{"compound": "half-Heusler CoZrSb", "method": "hybrid DFT (HSE06)", "theoretical band gap [eV]": 1.57}
{"compound": "AlInZnSe4", "space_group": "I-4, #82", "system": "at T = 300 K", "method": "r2SCAN+rVV10", "a-axis κ_ph within one 100 nm crystallite [W/(m·K)]": 3.1, "intragrain lattice thermal conductivity along b for a grain size of 100 nm [W/(m·K)]": 3.1, "phonon thermal conductivity in the c direction inside one 100 nm grain [W/(m·K)]": 3.8}
{"compound": "Mn5MoV4", "space_group": "P4/mmm, #123", "method": "DFT (r2SCAN)", "L*": 75, "CIELAB red-green coordinate a*": 2, "CIE b*": -1, "CIELAB chroma C*": 2}
{"compound": "RbIrPoO6", "space_group": "P312", "method": "DFT (r2SCAN)", "conduction-band effective mass parallel to the ab plane [m₀]": 1.3}
{"compound": "(10-10) ZnMg5 surface", "space_group": "R32, #155", "system": "thickness t = 9.2 Å", "method": "hybrid DFT (HSE06)", "remark": "doubtful: it includes the strain energy of another functional's geometry", "γ_surf [J/m^2]": 0.75}
{"compound": "Cu3Y2", "space_group": "Cmcm, #63", "method": "DFT (r2SCAN)", "closest Cu–Cu contact distance [Å]": 2.39, "NN Y–Cu separation [Å]": 2.85}
{"compound": "Zn2As2O7", "space_group": "C2/c", "system": "interstitial O, in the growth that favours it most", "method": "r2SCAN with HSE06 band edges", "remark": "further charges may be stable", "defect formation energy E^f for a mid-gap Fermi level [eV]": 2.79}
{"compound": "Ca2BiS", "space_group": "R-3m", "method": "r2SCAN+rVV10", "ε_1 at 633 nm": 0.84, "imaginary relative permittivity (2nk) at 633 nm": 2.6}
{"compound": "amorphous germanium-tellurium-selenium (34 at.% Ge, 37 at.% Te and 29 at.% Se)", "method": "r2SCAN+rVV10", "remark": "a learned potential made the glass", "electronic dielectric constant": 11.9, "static permittivity ε_s": 19.5}
{"compound": "TaAgBaSe4", "space_group": "P2_1/m, #11", "method": "r2SCAN+rVV10", "principal EFG component V_zz at the Ta site [×10²¹ V/m²]": -12.0, "EFG asymmetry (Ta)": 0.37, "magnitude of the Ta quadrupole coupling constant [MHz]": 920, "highest ν_NQR(Ta) [MHz]": 194}
{"compound": "Y5As2O10Cl", "space_group": "C2/m, #12", "method": "DFT (r2SCAN)", "energy above the ground-state hull [meV per atom]": 0.0, "E_coh per atom [eV/atom]": 6.26, "theoretical density [g/cm³]": 5.05}
{"compound": "(100) Ni2PtFe surface", "space_group": "I4/mmm, #139", "system": "thickness t = 5.5 Å", "method": "DFT (r2SCAN)", "density of states N(E) averaged over approximately E_F ± 0.2 eV [states/eV per atom]": 0.932, "spin polarization P close to the Fermi level [%]": -62.69, "maximum spin magnetic moment on a single atom [μ_B]": 3.319}